CsNa3Sr4Cl12 (Im-3) | r2SCAN+rVV10 | energy separation between the two highest valence bands: 0.00 eV
Al₇NP₃As₃ (R3m) | SevenNet-0 (machine-learned potential) | lowest q = 0 optical phonon frequency ν_opt (minus sign if imaginary): 41.99 cm-1
SiC(011̄3) surface (P3̄m1) | r2SCAN meta-GGA | surface formation energy: 3.25 J m⁻²; vs experimental value: SiC (hexagonal, P63mc): mean surface energy = 3 J/m²
Ca3YSb2 (Immm) | r2SCAN+rVV10 | real permittivity ε′ at 633 nm: 10 | ε2 at 633 nm: 5.7
P21/m TiS3(10-1) on C2/c BiVO4(110), fit 3 | r2SCAN+rVV10 with HSE06 band edges | hole barrier from TiS₃ into BiVO₄: 1.27 eV | electron barrier from BiVO₄ into TiS₃: -0.780 eV
Fe₂MnSi (Fm3̄m) | r2SCAN meta-GGA | d ln M/d ln V: 1.58 | modulus of hydrostatic compression: 221 GPa
Sc₂Co₃Zn (R3̄m) | r2SCAN meta-GGA | modulus of the cobalt nuclear quadrupole coupling e²Qq/h: 11.8 MHz | highest NQR transition frequency for Co: 2.52 MHz | zinc electric field gradient (Vzz): -5.26 ×10²¹ V/m² | zinc electric field gradient (EFG) asymmetry parameter: 0.00 | modulus of the zinc nuclear quadrupole coupling e²Qq/h: 15.5 MHz | highest NQR transition frequency for Zn: 4.65 MHz
LaAgSe2 (P-421m) | HSE06 hybrid DFT | calculated band gap: 1.90 eV
HfZrAl (P63/mmc) | DFT (PBEsol) | intrinsic resistivity at 300 K: 48.3 μΩ·cm
Sc₂SbBi (P6₃/mmc), under biaxial strain of +1% in the (0001) plane | HSE06 hybrid DFT | lowest q = 0 optical phonon frequency ν_opt (minus sign if imaginary): 57.18 cm-1
LaPt₃Ga₄ (P4/mmm) | PET-OMAD-S (machine-learned potential) (remark: without LO-TO splitting) | highest optical phonon frequency at Γ: 195 cm-1
In5SnSb3Te (P1) | r2SCAN+SOC (remark: The undoped crystal's own electrons and holes change the coefficient by 10 μV/K or more up to 10¹⁹ per cm³ at 300 K, up to 10¹⁹ at 600 K and up to 10²⁰ at 900 K, and the second set's often at heavier doping and lower temperature too. Those values, of which some even have their sign reversed, hang on the gap, and on giving electrons and holes the same relaxation time. r2SCAN usually makes a gap too narrow. HSE06 gives these bands a gap of 0.12 eV) | Seebeck coefficient S (undoped, DOS scattering, 300 K): -63 uV/K | Seebeck coefficient S (undoped, DOS scattering, 600 K): -37 uV/K | Seebeck coefficient S (undoped, DOS scattering, 900 K): -25 uV/K
SrMgAgSn₂ (I4̄m2) | r2SCAN meta-GGA | volume-specific absorption cross-section σ_abs/V of a small sphere in H₂O (400–700 nm): 14 μm²/μm³ | volume-specific absorption cross-section σ_abs/V of a small sphere in H₂O (700–1350 nm): 8.9 μm²/μm³
Ca₂RuSbO₆ (P2₁/c) | r2SCAN shifted to the HSE06 gap | long-wavelength index of refraction: 2.25 | electronic contribution to the dielectric constant: 5.05 | optical constant n at 589 nm: 2.52 | Δn (long-wavelength limit): 0.028 | birefringence value (Δn) at λ = 589 nm: 0.167 | direct optical absorption onset E_onset at 1 μm⁻¹: 2.26 eV
NiInSb (F-43m) | r2SCAN meta-GGA | bulk modulus: 94 GPa
V₄Rh₄Ir₅ (I4/m) | r2SCAN meta-GGA | interband contribution to ε2 at 0.5 eV: 135 | interband contribution to ε2 at 0.75 eV: 82 | interband contribution to ε2 at 1 eV: 68 | interband contribution to ε2 at 1.25 eV: 61 | interband contribution to ε2 at 1.5 eV: 56 | interband contribution to ε2 at 2 eV: 48
RbCo₂SbBr₈ (R3̄) | r2SCAN+U+rVV10 shifted to the HSE06 gap | long-wavelength index of refraction: 2.07 | electronic contribution to the dielectric constant: 4.27 | optical constant n at 589 nm: 2.18 | Δn (long-wavelength limit): 0.019 | birefringence value (Δn) at λ = 589 nm: 0.027 | Abbe value: 12
Tl₂MoBr₅I (I4mm) | DFT-LDA (remark: doubtful: it includes the strain energy of another functional's geometry) | ΔHf: -1.07 eV atom⁻¹
Cu2CdSiSeS3 (Cm), Se vacancy | r2SCAN with HSE06 band edges | E_ZPL (hole capture, initial charge -1): 1.86 eV | reorganization energy for hole capture by the q = -1 defect: 0.48 eV | mean energy of the phonons coupled to hole capture by a centre of charge -1: 16 meV | lower limit of the Huang-Rhys parameter for hole capture at q = -1: 29.1 | classical barrier for nonradiative hole capture in charge state -1: 1.01 eV | vertical emission energy for radiative hole capture by the -1 state: 1.38 eV
scheelite-type CaZnF₄(001)/M'-GdTaO₄(001) heterojunction | r2SCAN+rVV10 with HSE06 band edges (remark: 4f levels left out) | hole barrier from CaZnF₄ into GdTaO₄: -2.23 eV | electron barrier from GdTaO₄ into CaZnF₄: -0.0108 eV
Sn₃CGe₂ (I4̄m2) | HSE06 hybrid DFT | lowest q = 0 optical phonon frequency ν_opt (minus sign if imaginary): 52.44 cm-1
Sr₂Pd₃Zn₄Al (P4̄m2) | r2SCAN meta-GGA | Sr 4d partial density of states at the Fermi level per eV per Sr atom: 0.43 | Pd 4d partial density of states at the Fermi level per eV per Pd atom: 0.17 | Zn 3d partial density of states at the Fermi level per eV per Zn atom: 0.010 | Al 3p partial density of states at the Fermi level per eV per Al atom: 0.95
Rh₄SnAs₃ (Pm) | r2SCAN meta-GGA | modulus of rigidity (G): 63.0 GPa | modulus of elasticity in tension: 167 GPa | Poisson's ratio (μ): 0.33 | density: 9.63 g/cm^3 | modulus of hydrostatic compression: 162 GPa | universal anisotropy index (5G_V/GR + KV/KR − 6): 0.43
NaGd₂OsO₆ (P2₁/c) | r2SCAN meta-GGA | average Bader volume of Na: 7.0 Å^3 | average Bader volume of Gd: 14.5 Å^3 | average Bader volume of Os: 10.5 Å^3 | average Bader volume of O: 13.1 Å^3